{"compound": "BiScIrO6", "space_group": "P21/c", "method": "r2SCAN+rVV10", "volume of the conventional unit cell (Z = 4) [Å³]": 453.2, "volume per atom [Å³]": 12.59}
{"compound": "Ti2InC MAX phase", "method": "PET-OMat-S (machine-learned potential)", "volume of the conventional unit cell [Å³]": 121.7, "number of atoms in the cell": 8}
{"compound": "YZn3Al2", "space_group": "Cmmm", "method": "DFT (r2SCAN)", "volume of the conventional unit cell [Å³]": 208.4, "number of formula units Z": 2}
{"compound": "K2MnCl4Br2", "space_group": "I4/mmm", "method": "MACE-MPA-0 (machine-learned potential)", "volume of the conventional unit cell [Å³]": 524.6, "number of formula units Z": 2}